First-principles data

We ran DFT-HSE06 on YbBe11Se12 (P31m) and found that its cell volume is 577.4 Å³ and its number of atoms in the cell is 24.
We ran DFT-PBEsol on tetragonal PbBi (P4/mmm) and found that its volume of the unit cell (Z = 1) is 60.82 Å³ and its volume per atom is 30.41 Å³.
When monoclinic Hf3NbTi2N6 (C2/m) is calculated with DFT-PBEsol, the unit cell volume (24 atoms) is 254.2 Å³.
When orthorhombic Hg8SeSTe6 (Amm2) is calculated with Stillinger-Weber (force field), the unit cell volume is 1017 Å³ and the number of atoms in the cell is 32.
When tetragonal Fe3RuCu2Al6 (I4mm) is calculated with DFT-PBEsol, the unit-cell volume (24 atoms) is 293.2 Å³.
We ran MACE-MPA-0 (machine-learned potential) on Sr2MgReS6 (Fm-3m) and found that its unit cell volume is 896.4 Å³, its number of formula units Z is 4 and its volume per atom is 22.41 Å³.
When trigonal ZrTiMo (P3m1) is calculated with r2SCAN+rVV10, the unit cell volume is 53.88 Å³ and the number of atoms in the cell is 3.
We ran r2SCAN+D3(BJ) on orthorhombic Hf3TiBi4 (Pmmn) and found that its conventional cell volume is 416.7 Å³ and its number of formula units Z is 2.
When tetragonal SrHg2PAs (P4mm) is calculated with DFT-PBEsol, the volume of the conventional unit cell is 136.2 Å³ and the number of formula units Z is 1.
We ran DFT-HSE06 on orthorhombic Al5N2Sb3 (Imm2) and found that its unit cell volume is 390.0 Å³ and its number of atoms in the cell is 20.
When tetragonal Sr2BiBr2 (I4/mmm) is calculated with GAM, the conventional cell volume is 395.0 Å³, the number of formula units Z is 2 and the volume per atom is 39.50 Å³.
When MgPb2Zn2S5 (R3m) is calculated with PET-OMat-S (machine-learned potential), the cell volume (hexagonal axes, 30 atoms) is 622.5 Å³.
When Hf2Ni (C2/m) is calculated with DFT-r2SCAN, the volume of the conventional unit cell (Z = 4) is 217.8 Å³.
When rhombohedral KSmS2 (R-3m) is calculated with DFT-HSE06, the cell volume V (hexagonal axes) is 325.1 Å³ and the number of formula units Z is 3.
When trigonal Rh2Ag (P-3m1) is calculated with DFT-PBEsol, the unit cell volume is 43.45 Å³ and the number of atoms in the cell is 3.
When YNbO4 (P-4m2) is calculated with DFT-PBE, the unit cell volume is 69.83 Å³, the number of atoms in the cell is 6 and the volume per atom is 11.64 Å³.
When rhombohedral YGaAl2O6 (R3) is calculated with DFT-PBEsol, the volume of the unit cell (hexagonal axes, 30 atoms) is 300.4 Å³.
When orthorhombic BaSrTi2O6 (BST50) (Imm2) is calculated with DFT-r2SCAN, the cell volume V (20 atoms) is 251.2 Å³.
We ran DFT-r2SCAN on pyrite-type platinum diantimonide (Pa-3) and found that its volume of the conventional unit cell is 275.1 Å³, its number of atoms in the cell is 12 and its volume per atom is 22.92 Å³.
We ran AFQMC on zinc blende ZnS (F-43m) and found that its conventional cell volume is 156.8 Å³ and its number of atoms in the cell is 8.
We ran DFT-r2SCAN on tetragonal FeOsAu3Al3 (P4mm) and found that its conventional cell volume is 118.3 Å³ and its number of formula units Z is 1.
We ran vdW-DF3-opt2 on Ti6VCrMn8 (I4/mmm) and found that its volume of the conventional unit cell (Z = 2) is 397.4 Å³.
We ran DFT-r2SCAN on hexagonal LuCd2 (P6/mmm) and found that its unit-cell volume (Z = 1) is 69.18 Å³.
We ran PET-OMat-S (machine-learned potential) on orthorhombic RuNiSnSi (Pmn2_1) and found that its volume of the unit cell (8 atoms) is 126.8 Å³ and its volume per atom is 15.85 Å³.